Compound, Space group, System, Theory, Result
Sc2HfIr3Ge3, "Amm2, #38", -, DFT (r2SCAN), energy above the convex hull 0.0 meV atom⁻¹; cohesive energy 6.26 eV per atom; density of states at the Fermi energy 0.37 per eV per atom; γ_band 7.74 mJ/(mol K²); mass density 11.97 g/cm³; formation enthalpy with spin-orbit coupling -0.981 eV per atom
La2Cu3Au2, C2/m, -, DFT (r2SCAN), energy above the convex hull 64 meV atom⁻¹; cohesive energy 4.23 eV per atom; density of states at the Fermi energy 0.51 per eV per atom; γ_band 8.47 mJ/(mol K²); mass density 9.61 g/cm³; formation enthalpy with spin-orbit coupling -0.473 eV per atom
YScCu2Sn2, "P3m1, #156", -, DFT (r2SCAN), energy above the convex hull 18 meV atom⁻¹; cohesive energy 4.37 eV per atom; density of states at the Fermi energy 0.14 per eV per atom; γ_band 1.98 mJ/(mol K²); mass density 6.80 g/cm³; formation enthalpy with spin-orbit coupling -0.627 eV per atom
LaCuO3, R-3c, -, PBEsol+DMFT, electronic specific-heat coefficient γ 3.690 mJ/(mol K²)
Ba3Rh2In4, "C2/m, #12", -, DFT (r2SCAN), energy above the convex hull 50 meV atom⁻¹; cohesive energy 3.47 eV per atom; density of states at the Fermi energy 0.66 per eV per atom; γ_band 14.04 mJ/(mol K²); mass density 6.67 g/cm³
scandium carbodiimide (Sc2(CN2)3), "R-3c, #167", -, DFT (r2SCAN), phonon contribution to the entropy (T = 50 K) 9 J/(mol K); phonon contribution to the entropy (T = 100 K) 38 J/(mol K); phonon contribution to the entropy (T = 200 K) 110 J/(mol K); phonon contribution to the entropy (T = 298 K) 173 J/(mol K); phonon contribution to the entropy (T = 600 K) 312 J/(mol K); phonon contribution to the entropy (T = 1000 K) 433 J/(mol K)
Mo2In3Sb, "Fmm2, #42", -, PBEsol+DMFT, electronic specific-heat coefficient γ 6.366 mJ/(mol K²)
Zr2NiAl, "Pmm2, #25", -, PBEsol+DMFT, electronic specific-heat coefficient γ 12.396 mJ/(mol K²)
Zr2FeIr2CoAl2, "P-4m2, #115", +1.5% strain applied along the [001] axis, PBEsol+DMFT, electronic specific-heat coefficient γ 21.680 mJ/(mol K²)
Mg3RhIr2In3, "P-62m, #189", -, DFT (r2SCAN), energy above the convex hull 81 meV atom⁻¹; cohesive energy 3.92 eV per atom; density of states at the Fermi energy 0.37 per eV per atom; γ_band 7.92 mJ/(mol K²); mass density 9.42 g/cm³; formation enthalpy with spin-orbit coupling -0.355 eV per atom
epsilon-Ag3Sn, Pmmn, -, DFT (r2SCAN), heat capacity at constant volume (50 K) 58.8 J/(mol K); heat capacity at constant volume (100 K) 86.0 J/(mol K); heat capacity at constant volume (200 K) 96.0 J/(mol K); heat capacity at constant volume (298 K) 98.0 J/(mol K); heat capacity at constant volume (600 K) 99.2 J/(mol K); heat capacity at constant volume (1000 K) 99.6 J/(mol K)
anti-CdI2-type dititanium monoxide (Ti2O), -, -, PBEsol+DMFT, electronic specific-heat coefficient γ 3.024 mJ/(mol K²)
La2PdAu3Al4, P-4m2, -, DFT (r2SCAN), energy above the convex hull 0.0 meV atom⁻¹; cohesive energy 4.51 eV per atom; density of states at the Fermi energy 0.51 per eV per atom; γ_band 12.1 mJ/(mol K²); mass density 8.77 g/cm³; formation enthalpy with spin-orbit coupling -0.883 eV per atom
SrRuSi3, "I4mm, #107", -, PBEsol+DMFT, electronic specific-heat coefficient γ 5.125 mJ/(mol K²)
Pt5Ni4, "I4/mmm, #139", "(1 1 0)-oriented surface, slab thickness = 5.7 Å", PBEsol+DMFT, electronic specific-heat coefficient γ 94.77 mJ/(mol K²)
HfV3Ga2N2, "P3m1, #156", -, PBEsol+DMFT, electronic specific-heat coefficient γ 18.992 mJ/(mol K²)
MgSn4Te5, "R-3m, #166", -, r2SCAN+rVV10, phonon contribution to the entropy (T = 50 K) 95 J/(mol K); phonon contribution to the entropy (T = 100 K) 226 J/(mol K); phonon contribution to the entropy (T = 200 K) 386 J/(mol K); phonon contribution to the entropy (T = 298 K) 483 J/(mol K); phonon contribution to the entropy (T = 600 K) 656 J/(mol K); phonon contribution to the entropy (T = 1000 K) 783 J/(mol K)
CuMnP2Se6, "C2, #5", -, r2SCAN+rVV10, energy above the convex hull 3 meV atom⁻¹; cohesive energy 3.40 eV per atom; density of states at the Fermi energy 0.33 per eV per atom; γ_band 7.7 mJ/(mol K²); mass density 4.80 g/cm³
aluminium monotelluride (AlTe), "C2/m, #12", -, r2SCAN+rVV10, phonon contribution to the entropy (T = 50 K) 12.0 J/(mol K); phonon contribution to the entropy (T = 100 K) 28.2 J/(mol K); phonon contribution to the entropy (T = 200 K) 53.4 J/(mol K); phonon contribution to the entropy (T = 298 K) 71.0 J/(mol K); phonon contribution to the entropy (T = 600 K) 104.2 J/(mol K); phonon contribution to the entropy (T = 1000 K) 129.2 J/(mol K)
Ba3GaS4Cl, "Pnma, #62", -, r2SCAN+rVV10, phonon contribution to the entropy (T = 50 K) 48.6 J/(mol K); phonon contribution to the entropy (T = 100 K) 132.3 J/(mol K); phonon contribution to the entropy (T = 200 K) 254.7 J/(mol K); phonon contribution to the entropy (T = 298 K) 335.7 J/(mol K); phonon contribution to the entropy (T = 600 K) 487.8 J/(mol K); phonon contribution to the entropy (T = 1000 K) 601.2 J/(mol K)
V2RhPd5, "Pbam, #55", -, DFT (r2SCAN), energy above the convex hull 31 meV atom⁻¹; cohesive energy 4.68 eV per atom; density of states at the Fermi energy 0.85 per eV per atom; γ_band 16.00 mJ/(mol K²); mass density 10.64 g/cm³
Co2Pd2Ni5, "C2/m, #12", -, PBEsol+DMFT, electronic specific-heat coefficient γ 277.56 mJ/(mol K²)
Zr3AlC2 MAX phase, -, -, DFT (r2SCAN), heat capacity per unit mass at 300 K 0.380 J g⁻¹ K⁻¹; electronic specific heat C_el 1.2 J/(mol K)
SrZn2Sn2, "I4/mmm, #139", -, DFT (r2SCAN), energy above the convex hull 25 meV atom⁻¹; cohesive energy 2.63 eV per atom; density of states at the Fermi energy 0.22 per eV per atom; γ_band 2.60 mJ/(mol K²); mass density 6.25 g/cm³; formation enthalpy with spin-orbit coupling -0.375 eV per atom